DFT results

- CaSnTeO$_{6}$ (P312), ε_[1$\bar{1}$00] = +1%, uniaxial: HSE06 mean strain normal to the load axis -0.322 %